Within r2SCAN, a B1 yttrium monophosphide(100) slab is found to have a surface energy of 0.81 J/m².
Fe3Co4Al (P4/mmm) was studied in r2SCAN+DMFT at 600 K with a fixed double counting, paramagnetic, with an assumed rate for phonons, where its paramagnet's resistivity at 600 K by DMFT equals 136 μΩ cm and its paramagnet's Seebeck coefficient at 600 K by DMFT equals -10 μV/K.
Within G0W0 with spin-orbit coupling, Bi₂MgO₄ (bismuth magnesium oxide) (C2/m, No. 12) is found to have a computed band gap of 3.51 eV.
La2Pd3PtSn2 (P3m1) was studied in r2SCAN, where its resistivity times mean free path along worst axis equals 20.1 ×10⁻¹⁶ Ω m².